Calculated properties

When sodium metathioantimonite in P4/mmm, tetragonal is calculated with WC, the formation enthalpy is -0.60 eV atom⁻¹.
We ran r2SCAN meta-GGA on Sr3Au3Al2 in Cmcm, orthorhombic and found that its formation enthalpy is -0.69 eV atom⁻¹.
We ran r2SCAN-L on HfZrNi2Au2Al2 in P3m1 (3 + 3 superlattice) (remark: doubtful: it includes the strain energy of another functional's geometry) and found that its formation enthalpy is -0.56 eV atom⁻¹.
When Yb6NpO12 in R-3, rhombohedral is calculated with r2SCAN meta-GGA, the formation enthalpy is -3.45 eV atom⁻¹.
We ran DFT-LDA on V2TiWS8 in Pmm2 (remark: doubtful: it includes the strain energy of another functional's geometry) and found that its formation enthalpy is -1.08 eV atom⁻¹.
We ran vdW-DF3-opt2 on BaMn2Sb2 in I4/mmm and found that its formation enthalpy is -0.40 eV atom⁻¹.
We ran r2SCAN meta-GGA on TiVW2 in F-43m, cubic and found that its formation enthalpy is -0.04 eV atom⁻¹.
When C20H14OS in P21/m is calculated with r2SCAN+rVV10, the formation enthalpy is 0.00 eV atom⁻¹.